Within HSE06+D3(BJ), monoclinic VWS4 (space group No. 12) is found to have a cell volume of 385.9 Å³, a number of formula units Z of 4 and a volume per atom of 16.08 Å³. In2BN3 (space group P3m1) was studied in PBEsol, where its unit cell volume equals 146.9 Å³ and its number of formula units Z equals 2. monoclinic BaSrBi2O2S3 (space group No. 8) was studied in LDA, where its volume of the unit cell equals 407.5 Å³, its number of atoms in the cell equals 18 and its volume per atom equals 22.64 Å³. orthorhombic NbAu (space group No. 67) was studied in PBEsol, where its unit cell volume (Z = 4) equals 136.9 Å³. Within r²SCAN+rVV10, rhombohedral Cs5Lu3Cr2S10 (space group No. 166) is found to have a unit cell volume (hexagonal axes, Z = 3) of 1523 Å³. monoclinic MnCoPd2Ni2 (space group No. 10) was studied in r2SCAN, where its unit-cell volume (6 atoms) equals 76.48 Å³. monoclinic Zr2PdGe2 (space group No. 12) was studied in r2SCAN, where its cell volume V equals 359.4 Å³ and its number of formula units Z equals 4. tetragonal AgIn4Ga (space group No. 140) was studied in r2SCAN, where its unit cell volume (24 atoms) equals 564.0 Å³ and its volume per atom equals 23.50 Å³. Within r²SCAN+rVV10, CuSn (space group P213) is found to have a unit-cell volume (Z = 4) of 145.8 Å³. monoclinic Hf2SnS6 (space group No. 12) was studied in optB88-vdW, where its unit cell volume equals 412.8 Å³ and its number of formula units Z equals 2. rhombohedral NaMn2Cr3S8 (space group No. 160) was studied in r2SCAN, where its unit cell volume (hexagonal axes) equals 797.2 Å³ and its number of formula units Z equals 3. Within WC, β-CoGa is found to have a unit-cell volume (2 atoms) of 23.36 Å³. orthorhombic Sr4Bi2N (space group No. 65) was studied in r²SCAN+rVV10, where its unit cell volume (14 atoms) equals 426.7 Å³. tetragonal bismuth silicon oxide (space group No. 82) was studied in HSE06, where its volume of the conventional unit cell equals 1080 Å³ and its number of atoms in the cell equals 66. Within r2SCAN, Pd2SbTe2 (space group P63/mmc) is found to have a volume of the unit cell of 234.4 Å³, a number of formula units Z of 2 and a volume per atom of 23.44 Å³. rhombohedral As2GaAl2N5 (space group No. 160) was studied in PBEsol, where its cell volume (hexagonal axes) equals 387.1 Å³ and its number of atoms in the cell equals 30. Within r2SCAN, thiospinel CoRh2S4 (space group Fd-3m) is found to have a volume of the unit cell (56 atoms) of 947.5 Å³ and a volume per atom of 16.92 Å³. Within r2SCAN, rhombohedral Rb4Au7Sn2 (space group No. 166) is found to have a cell volume (hexagonal axes, 39 atoms) of 1186 Å³ and a volume per atom of 30.42 Å³. Zn3SnSe4 (space group I-42m) was studied in HSE06, where its cell volume equals 423.3 Å³ and its number of formula units Z equals 2. rhombohedral NbMoS4 (space group No. 160) was studied in GFN1-xTB (tight binding), where its unit cell volume (hexagonal axes, 18 atoms) equals 301.8 Å³ and its volume per atom equals 16.77 Å³. Within r²SCAN+rVV10, NiSb2Se6 (space group C2/m) is found to have a unit cell volume of 426.3 Å³ and a number of formula units Z of 2. Within r2SCAN, monoclinic Fe3O4F (space group No. 9) is found to have a conventional cell volume of 329.9 Å³, a number of atoms in the cell of 32 and a volume per atom of 10.31 Å³. Within r2SCAN, tetragonal Y4RuIn3 (space group No. 123) is found to have a unit cell volume of 197.8 Å³, a number of formula units Z of 1 and a volume per atom of 24.72 Å³. tetragonal KH4Cl5 (space group No. 125) was studied in r²SCAN+rVV10, where its unit cell volume (Z = 2) equals 466.4 Å³.